## HgO12Pu3Tl4 (space group C2/m)
r2SCAN+U results
net magnetic moment: 6.0 μB per formula unit